First-principles data

Sn₄Cu₉Ba (I4/mcm) by r2SCAN meta-GGA => elastic tensor component C11 169 GPa, elastic tensor component C12 79.3 GPa, elastic tensor component C13 55.4 GPa, elastic tensor component C33 178 GPa, elastic tensor component C44 55.8 GPa, elastic tensor component C66 61.5 GPa
Y4Pt3Ag (Pm) by r2SCAN meta-GGA => density of states at the Fermi level 0.60 per eV per atom
AlCo₂Ge₂ (P3̄m1) by rSCAN => volume per atom 13.2 Å³ per atom
PdMo₄V₅ (P4/mmm) by r2SCAN meta-GGA => Pd local moment 0.11 Bohr magnetons
MgSrBaAsP (Cmc2₁) by r2SCAN+rVV10 => energy above the convex hull 57 meV atom⁻¹, energy of cohesion 3.74 eV/atom, D_calc 4.04 g/cm3
Ni₄ZrHf₂Sb₄ (I4̄2m) by r2SCAN meta-GGA (remark: without LO-TO splitting) => top zone-centre optical mode 247 cm⁻¹
AuAlS2 (Ibam) by r2SCAN+rVV10 => m_e*[001] 0.27 m₀, electron m* (∥ a) 0.36 m₀, b-axis electron effective mass 0.97 m₀
MgScGaS4 (Pnma), no spin by r2SCAN meta-GGA => D_calc 3.06 g/cm3, energy of cohesion 4.48 eV/atom
In₅Pd₆Ti (Cmmm) by r2SCAN meta-GGA => intraband plasma frequency 3.77 eV, RMS Fermi velocity 4.60 ×10⁵ m/s, electrical resistivity times electron MFP 18.2 ×10⁻¹⁶ Ω m², plasma frequency along the direction where it is lowest 2.78 eV, plasma frequency along the direction where it is highest 4.44 eV, resistivity–mean free path product along the best axis 13.7 ×10⁻¹⁶ Ω m²
dysprosium(III) oxide (Dy₂O₃) (Ia3̄), point defect Cr_Dy, 8a (0, 0, 0), allowed μ_i giving the lowest defect ΔH_f by r2SCAN with HSE06 band edges => formation energy E_f of the defect with charge +3 for a Fermi level at the top of the valence band -1.97 eV, formation energy E_f of the defect with charge +2 for a Fermi level at the top of the valence band -1.45 eV, formation energy E_f of the defect with charge +1 for a Fermi level at the top of the valence band -0.41 eV, formation energy E_f of the defect with charge 0 for a Fermi level at the top of the valence band 1.35 eV, formation energy E_f of the defect with charge -1 for a Fermi level at the top of the valence band 5.98 eV, formation energy E_f of the defect with charge -2 for a Fermi level at the top of the valence band 11.43 eV
Cu₂AgAsS₄ (Pmn2₁) by r2SCAN meta-GGA => volume per atom 19.4 Å³ per atom
SrLaMgTaO6 (Pc), Sr vacancy by r2SCAN with HSE06 band edges => ε(1−/2−) − E_v 1.46 eV, E_c − ε(1−/2−) 4.34 eV
hexagonal MoTe₂(0001)/RbLuS₂(0001) interface by r2SCAN+rVV10 => interface separation energy 0.260 J m-2, smallest cross-interface atomic separation 3.63 Å, interface dipole Δ 2.54 eV
CmMnCo2Sn2 (P-3m1) by r2SCAN meta-GGA => D_calc 9.60 g/cm3, energy relative to competing phases 82 meV atom⁻¹, energy of cohesion 4.09 eV/atom, density of states at the Fermi level 0.59 per eV per atom
VNi5 (Cmmm) by HSE06 hybrid DFT => electronic density of states near the Fermi level (within about 0.2 eV) 0.557 states/eV per atom
thallic fluoride (TlF₃) (Pnma) by r2SCAN meta-GGA => elastic tensor component C11 162 GPa, elastic tensor component C12 67.3 GPa, elastic tensor component C13 80.9 GPa, elastic tensor component C22 121 GPa, elastic tensor component C23 37.2 GPa, elastic tensor component C33 82.1 GPa
CsVSe2 (C2/c) by r2SCAN meta-GGA => volume per atom 32.9 Å³ per atom
Al₃PAsSb (P3m1) by r2SCAN meta-GGA => D_calc 3.540 g/cm3, avg. NN distance r_NN 2.461 Å, lattice parameter a 4.082 Å, unit cell dimension c 20.06 Å, average distance from the Al site to its 4 nearest neighbors 2.505 Å
Al₈Fe₂Cr₂Nd (Fmmm) by r2SCAN meta-GGA (remark: 4f levels left out) => calculated energy gap 0.00 eV
MnCr₁₄V (Cmmm) by r2SCAN meta-GGA => magnetic polarization J 0.006 T, spin polarization of the density of states at the Fermi level 47 %
Co₆Mn₅Cr (Immm) by r2SCAN meta-GGA => average QTAIM charge of Cr 0.64 e, average QTAIM charge of Mn 0.45 e, average QTAIM charge of Co -0.48 e
VAgBaNaSe₄ (I4̄) by HSE06 hybrid DFT => volume per atom 27.9 Å³ per atom
AlHf₃O (Cmcm) by r2SCAN meta-GGA => principal EFG component V_zz at the Al site 2.38 ×10²¹ V/m², Al quadrupolar asymmetry parameter η_Q 0.67, Al quadrupolar coupling magnitude 8.44 MHz, highest ν_NQR(Al) 2.36 MHz, principal EFG component V_zz at the O site 1.74 ×10²¹ V/m², O quadrupolar asymmetry parameter η_Q 0.94
Sr6ScAl(BO3)6 (R-3) by harmonic phonons in HSE06 (as a correction to r2SCAN's) => per-axis RMS thermal displacement of Sr atoms at 298 K from HSE06 0.082 Å, HSE06 Sr-projected mean phonon frequency 136 cm⁻¹